RbTlSO4 in Cmcm, No. 63
functional: r²SCAN
nearest-neighbour bond length d(S–O): 1.48 Å
nearest-neighbour bond length d(Tl–O): 2.84 Å
nearest-neighbour bond length d(Rb–O): 2.94 Å

C26H20N2O2S4 in P-1, No. 2
functional: r2SCAN+rVV10
nearest-neighbour bond length d(C–H): 1.08 Å
nearest-neighbour bond length d(C–O): 1.22 Å
nearest-neighbour C–C distance: 1.35 Å
nearest-neighbour bond length d(C–N): 1.36 Å
nearest-neighbour bond length d(C–S): 1.64 Å

La4Sb2PN2 in C2/m, No. 12
functional: r2SCAN+rVV10
nearest-neighbour bond length d(La–N): 2.25 Å
nearest-neighbour Sb–Sb distance: 2.77 Å
nearest-neighbour bond length d(La–P): 2.93 Å

YAgMo2O8 in I-4m2, No. 119
functional: r²SCAN
nearest-neighbour bond length d(Mo–O): 1.77 Å
nearest-neighbour bond length d(Y–O): 2.31 Å
nearest-neighbour bond length d(Ag–O): 2.38 Å

V2GeC in R3m, No. 160
functional: r²SCAN
nearest-neighbour bond length d(V–C): 2.03 Å
nearest-neighbour bond length d(V–Ge): 2.60 Å

LaYPd2 in P21/m, No. 11
functional: r²SCAN
nearest-neighbour bond length d(La–Pd): 2.95 Å
nearest-neighbour bond length d(Y–Pd): 2.96 Å

YbCuW2O8 in P2/c
functional: r²SCAN
nearest-neighbour bond length d(W–O): 1.78 Å
nearest-neighbour bond length d(Cu–O): 2.01 Å
nearest-neighbour bond length d(Yb–O): 2.23 Å

Cs3In3(PO4)4 in C2/c, No. 15
functional: r²SCAN
nearest-neighbour bond length d(P–O): 1.53 Å
nearest-neighbour bond length d(In–O): 2.09 Å
nearest-neighbour bond length d(Cs–O): 2.91 Å

ScCuB4 in Pbam, No. 55
functional: r²SCAN
nearest-neighbour B–B distance: 1.71 Å
nearest-neighbour bond length d(Cu–B): 2.20 Å
nearest-neighbour bond length d(Sc–B): 2.52 Å

ZrCo2Ni4 in I4/mmm, No. 139
functional: r²SCAN
nearest-neighbour Co–Co distance: 2.31 Å
nearest-neighbour Ni–Ni distance: 2.37 Å
nearest-neighbour bond length d(Zr–Ni): 2.61 Å

CdNpO4 in Cmmm, No. 65
functional: r²SCAN
nearest-neighbour bond length d(Np–O): 1.92 Å
nearest-neighbour bond length d(Cd–O): 2.25 Å

Mg4MnPd15 in P4/mmm
functional: r²SCAN
nearest-neighbour bond length d(Mn–Pd): 2.75 Å
nearest-neighbour Pd–Pd distance: 2.75 Å
nearest-neighbour bond length d(Mg–Pd): 2.77 Å

Cu3Au3Zn in P63/m
functional: r²SCAN
nearest-neighbour Cu–Cu distance: 2.55 Å
nearest-neighbour bond length d(Cu–Au): 2.62 Å
nearest-neighbour bond length d(Au–Zn): 2.76 Å

PtGe13Si17P in Pm
functional: r²SCAN
nearest-neighbour bond length d(Si–P): 2.27 Å
nearest-neighbour bond length d(Pt–Si): 2.32 Å
nearest-neighbour Si–Si distance: 2.34 Å
nearest-neighbour bond length d(Ge–Si): 2.38 Å

Tl2Cu2MnBr6 in C2/m, No. 12
functional: r2SCAN+U+rVV10
nearest-neighbour bond length d(Cu–Br): 2.34 Å
nearest-neighbour bond length d(Mn–Br): 2.66 Å
nearest-neighbour bond length d(Tl–Br): 3.35 Å

ScZr2Cu in I4/mmm, No. 139
functional: r²SCAN
nearest-neighbour bond length d(Sc–Cu): 2.81 Å
nearest-neighbour bond length d(Zr–Cu): 2.85 Å
nearest-neighbour Zr–Zr distance: 3.16 Å

Li4Ho3YS8 in R-3m, No. 166
functional: r²SCAN
nearest-neighbour bond length d(Ho–S): 2.72 Å
nearest-neighbour bond length d(Li–S): 2.72 Å
nearest-neighbour bond length d(Y–S): 2.73 Å

ZrIr4Sn6 in I-42m, No. 121
functional: r²SCAN
nearest-neighbour bond length d(Ir–Sn): 2.59 Å
nearest-neighbour bond length d(Zr–Ir): 3.08 Å

C10H13ClN4O3 in P-1
functional: r2SCAN+rVV10
nearest-neighbour bond length d(H–N): 1.01 Å
nearest-neighbour bond length d(C–H): 1.09 Å
nearest-neighbour bond length d(C–O): 1.22 Å
nearest-neighbour bond length d(C–N): 1.32 Å
nearest-neighbour C–C distance: 1.40 Å
nearest-neighbour bond length d(C–Cl): 1.81 Å

C10H13Cl2NO4 in P-1
functional: r2SCAN+rVV10
nearest-neighbour bond length d(H–O): 0.99 Å
nearest-neighbour bond length d(H–N): 1.04 Å
nearest-neighbour bond length d(C–H): 1.09 Å
nearest-neighbour bond length d(C–O): 1.22 Å
nearest-neighbour C–C distance: 1.36 Å
nearest-neighbour bond length d(C–Cl): 1.72 Å

SrLa2Si6 in P6/mmm, No. 191
functional: r²SCAN
nearest-neighbour Si–Si distance: 2.35 Å
nearest-neighbour bond length d(La–Si): 3.27 Å
nearest-neighbour bond length d(Sr–Si): 3.28 Å

CuCd(AsO4)(OH) in Pnma
functional: r²SCAN
nearest-neighbour bond length d(H–O): 0.99 Å
nearest-neighbour bond length d(As–O): 1.68 Å
nearest-neighbour bond length d(Cu–O): 1.89 Å
nearest-neighbour bond length d(Cd–O): 2.25 Å

La2GeNbN5 in Cmc21, No. 36
functional: r²SCAN
nearest-neighbour bond length d(Ge–N): 1.84 Å
nearest-neighbour bond length d(Nb–N): 1.86 Å
nearest-neighbour bond length d(La–N): 2.46 Å

K2CaHfSe4 in P2/m, No. 10
functional: r2SCAN+rVV10
nearest-neighbour bond length d(Hf–Se): 2.66 Å
nearest-neighbour bond length d(Ca–Se): 2.90 Å
nearest-neighbour bond length d(K–Se): 3.16 Å

EuCu(CO3)2 in C2/c, No. 15
functional: r2SCAN+U
nearest-neighbour bond length d(C–O): 1.27 Å
nearest-neighbour bond length d(Cu–O): 1.89 Å
nearest-neighbour bond length d(Eu–O): 2.49 Å

YCu6Si2 in P4/mmm
functional: r²SCAN
nearest-neighbour bond length d(Cu–Si): 2.34 Å
nearest-neighbour Cu–Cu distance: 2.49 Å
nearest-neighbour bond length d(Y–Si): 3.07 Å

CaPb2PuO6 in P21/c
functional: r²SCAN
nearest-neighbour bond length d(Pu–O): 1.93 Å
nearest-neighbour bond length d(Ca–O): 2.31 Å
nearest-neighbour bond length d(Pb–O): 2.35 Å

KVOF3 in C2/m
functional: r2SCAN+U
nearest-neighbour bond length d(V–O): 1.60 Å
nearest-neighbour bond length d(V–F): 1.87 Å
nearest-neighbour bond length d(K–F): 2.65 Å

CuCoCl3 in C2/m
functional: r2SCAN+U+rVV10
nearest-neighbour bond length d(Cu–Cl): 2.21 Å
nearest-neighbour bond length d(Co–Cl): 2.22 Å

AgBiOF2 in Cmcm, No. 63
functional: r²SCAN
nearest-neighbour bond length d(Ag–O): 2.23 Å
nearest-neighbour bond length d(Bi–O): 2.23 Å
nearest-neighbour bond length d(Bi–F): 2.30 Å

Y2SeS in R-3m, No. 166
functional: r²SCAN
nearest-neighbour bond length d(Y–S): 2.72 Å
nearest-neighbour bond length d(Y–Se): 2.94 Å

NaAgGaF6 in P42nm, No. 102
functional: r²SCAN
nearest-neighbour bond length d(Ga–F): 1.86 Å
nearest-neighbour bond length d(Ag–F): 2.11 Å
nearest-neighbour bond length d(Na–F): 2.16 Å